formula; space group; theory; result
Na2Tc3O7; P-1, No. 2; DFT (r2SCAN); "nearest neighbours (Tc–O) 1.95 Å; nearest neighbours (Na–O) 2.20 Å"
La2CoAlO6; R-3, No. 148; r²SCAN+U; "nearest neighbours (Al–O) 1.90 Å; nearest neighbours (Co–O) 1.92 Å; nearest neighbours (La–O) 2.49 Å"
K3ZnH5; I4/mcm, No. 140; DFT (r2SCAN); "nearest neighbours (Zn–H) 1.64 Å; nearest neighbours (K–H) 2.74 Å"
AuSc4N3; P63/mmc, No. 194; DFT (r2SCAN); "nearest neighbours (Sc–N) 2.19 Å; nearest neighbours (Au–Sc) 2.94 Å"
Sc5CoAu2; Pbam, No. 55; DFT (r2SCAN); "nearest neighbours (Sc–Co) 2.32 Å; nearest neighbours (Sc–Au) 2.78 Å"
Rb2NaFeOF5; I4mm, No. 107; r²SCAN+U; "nearest neighbours (Fe–O) 1.66 Å; nearest neighbours (Fe–F) 1.91 Å; nearest neighbours (Na–F) 2.28 Å; nearest neighbours (Rb–F) 2.94 Å"
Ag2Ga; Cmcm, No. 63; DFT (r2SCAN); nearest neighbours (Ag–Ga) 2.85 Å
C35H38O5; P1, No. 1; r²SCAN+rVV10; "nearest neighbours (H–O) 0.97 Å; nearest neighbours (C–H) 1.08 Å; nearest neighbours (C–O) 1.23 Å; nearest neighbours (C–C) 1.39 Å"